First-principles data

Fe-Co-In compound Fe14CoIn (Cmmm) by DFT-PBEsol (remark: another spin order may be lower) => net moment 33.87 μB/formula unit
Li5MoAs3 (lithium molybdenum arsenide) (C2/m) by DFT-r2SCAN => net moment 0.00 μB/formula unit
Rb6KMnAs4 (rubidium potassium manganese arsenide) (Pmn21) by DFT-PBE (remark: another spin order may be lower) => net moment 2.00 μB/formula unit
Fe3TiO6 (Cm) by r2SCAN+U (remark: the magnetic order is undecided) => net moment 0.67 μB/formula unit
WTiV2O8 (tungsten titanium vanadium oxide) (P2/m) by revPBE (remark: another spin order may be lower) => net moment 3.34 μB/formula unit
LuHf2Ta4N8 (lutetium hafnium tantalum nitride) (P2/m) by DFT-PBEsol => net moment 0.00 μB/formula unit
VSnSSe3 (Cm) by rVV10 (remark: doubtful: it relaxed to a cell whose proportions differ from the given one's by over 8%; another spin order may be lower) => net moment 1.06 μB/formula unit
Y2CaTe8Se2 (P-4m2) by vdW-DF3-opt2 => net moment 0.00 μB/formula unit
Ni-Ru-Ga compound Ni9RuGa2 (P4/mmm) by DFT-r2SCAN => net moment 5.96 μB/formula unit
CdZn2BeS4 (I-42m) by r2SCAN+rVV10 => net moment 0.00 μB/formula unit
MnSnO4 (manganese tin oxide) (I41md) by DFT-r2SCAN => net moment 0.00 μB/formula unit
ZnBi2O3Cl2 (Pnma) by r2SCAN+D4 => net moment 0.00 μB/formula unit